Calculated properties

DFT-HSE06 gives K4In4As3P in P1 a unit cell volume (12 atoms) of 369.8 Å³ and a volume per atom of 30.82 Å³.

vdW-DF-cx gives oxygen (O) in Cmcm, No. 63 a unit cell volume (8 atoms) of 94.14 Å³.

DFT-r2SCAN gives LiAlPb2O6 in R3, No. 146 a unit cell volume (hexagonal axes) of 343.7 Å³ and a number of formula units Z of 3.

DFT-r2SCAN gives potassium β-gallate (KGa11O17) a unit cell volume of 694.3 Å³ and a number of atoms in the cell of 58.

GFN1-xTB (tight binding) gives SC16 gallium(III) arsenide a unit cell volume (Z = 8) of 353.4 Å³.

DFT-PBEsol gives rubidium azide (RbN3) in P4/mmm, No. 123 a unit cell volume (4 atoms) of 76.81 Å³.

r2SCAN+rVV10 predicts that RbCd4As3 in R-3m, No. 166 has a unit cell volume (hexagonal axes) of 641.3 Å³ and a number of atoms in the cell of 24.

DFT-HSE06 gives HfAu2Cu in P4/mmm, No. 123 a unit cell volume of 68.30 Å³, a number of atoms in the cell of 4 and a volume per atom of 17.07 Å³.

DFT-PBEsol gives δ-hafnium mononitride a unit cell volume (8 atoms) of 91.59 Å³.

MACE-MPA-0 (machine-learned potential) predicts that BaZrAl4Si4 in P2/m has a unit cell volume of 208.8 Å³ and a number of formula units Z of 1.

DFT-r2SCAN predicts that AlHfSbO6 in P42nm, No. 102 has a unit cell volume (Z = 2) of 198.0 Å³.

DFT-HSE06 gives CdZnHg2STe3 in Amm2, No. 38 a unit cell volume of 499.0 Å³ and a number of formula units Z of 2.

DFT-r2SCAN predicts that TiCoZn in Cmcm, No. 63 has a unit cell volume of 159.7 Å³, a number of formula units Z of 4 and a volume per atom of 13.31 Å³.

DFT-r2SCAN predicts that In2Ta2O5 in P21/c has a unit cell volume (72 atoms) of 1133 Å³.

PET-OMat-S (machine-learned potential) predicts that TiV5Mn4 in P4/mmm, No. 123 has a unit cell volume (10 atoms) of 124.9 Å³.

DFT-HSE06 predicts that LaCoNiAs2 in I-4m2 (remark: doubtful) has a unit cell volume of 177.4 Å³, a number of atoms in the cell of 10 and a volume per atom of 17.74 Å³.

DFT-r2SCAN predicts that Rb2AgTaS4 in Fddd, No. 70 has a unit cell volume (64 atoms) of 1936 Å³ and a volume per atom of 30.25 Å³.

SevenNet-l3i5 (machine-learned potential) gives V2Co2SiGe in P-4m2, No. 115 a unit cell volume (6 atoms) of 82.71 Å³.

r2SCAN+D3(BJ) gives scheelite scandium vanadate a unit cell volume (24 atoms) of 247.4 Å³.

DFT-r2SCAN gives LaCo2Cu3 in Cmmm, No. 65 a unit cell volume of 181.0 Å³ and a number of formula units Z of 2.

MACE-MPA-0 (machine-learned potential) gives In6AlSb3As4 in R3m, No. 160 a unit cell volume (hexagonal axes, 42 atoms) of 1051 Å³.

DFT-PBEsol predicts that Pb3CdSn2S6 in Cmmm has a unit cell volume of 576.5 Å³ and a number of formula units Z of 2.

DFT-PBEsol gives LiGe2P3 in Cc a unit cell volume (Z = 4) of 485.6 Å³.

PET-OMat-S+D3(BJ) (machine-learned potential) gives Li7BiO6 in R3, No. 146 a unit cell volume (hexagonal axes) of 408.3 Å³ and a number of formula units Z of 3.